With r²SCAN, we obtain for Cs2AgYI6 [Fm-3m, No. 225] a magnetic moment of 0.00 μB/formula unit. With HSE, we obtain for NaLiCr2F8 [Immm, No. 71] (remark: another spin order may be lower) a net magnetic moment of 6.0 μB/formula unit. With r2SCAN+rVV10, we obtain for La2FeS4 [I-42d, No. 122] a net magnetic moment of 0.00 μB per formula unit. Calculations on MgAl2SiN4 [Pc, No. 7] with r²SCAN yield a total spin moment of 0.00 μB/formula unit. With r2SCAN+rVV10, we obtain for pyrochlore Ca2Sb2O7 a net magnetic moment per f.u. of 0.00 μB. Calculations on BaCoP2 [Cmcm, No. 63] with r²SCAN yield a magnetic moment of 0.00 μB per formula unit. Calculations on Mg2P3Br [C2/c] with r²SCAN yield a net moment of 0.00 μB/formula unit. Calculations on K2CuF4 [I4/mmm, No. 139] with r²SCAN yield a total magnetic moment of 1.00 μB per formula unit. Calculations on LiGdS2 [R-3m, No. 166] with GGA-PBE yield a magnetic moment of 0.00 μB/formula unit. With PBE+U, we obtain for CoP2O6 [P42/mnm, No. 136] (remark: another spin order may be lower) a magnetic moment of 3.00 μB per formula unit. Calculations on LiNbO3-type MnSnO3 with r²SCAN yield a total magnetic moment of 0.00 μB per formula unit. Calculations on Y3CrO6 [R3, No. 146] with r2SCAN+U yield a magnetic moment of 0.00 μB per formula unit. Calculations on IrCo5 [P-62m, No. 189] with vdW-DF-C09 yield a total spin moment of 7.54 μB/formula unit. Calculations on V2C [Pnnm] with r²SCAN yield a magnetic moment of 0.00 μB/formula unit. With GGA-PBE, we obtain for BaSn3 [P63/mmc, No. 194] a total magnetic moment of 0.00 μB per formula unit. Calculations on LiPd2GaO6 [C2/c, No. 15] with r²SCAN yield a net moment of 0.00 μB/formula unit.